First-principles data

Task: estimate the HSE06+SOC result for conduction-band electrons in tetragonal LiY(BH4)4 (P-42m).
Answer: (PF/τ)_max (300 K) 11 ×10¹⁰ W/(m K² s), (PF/τ)_max (600 K) 22 ×10¹⁰ W/(m K² s) and (PF/τ)_max (900 K) 31 ×10¹⁰ W/(m K² s)

Task: estimate the r2SCAN+SOC result for conduction-band electrons in rhombohedral CsNdS2 (R-3m).
Answer: (PF/τ)_max (300 K) 11 ×10¹⁰ W/(m K² s), (PF/τ)_max (600 K) 31 ×10¹⁰ W/(m K² s) and (PF/τ)_max (900 K) 55 ×10¹⁰ W/(m K² s)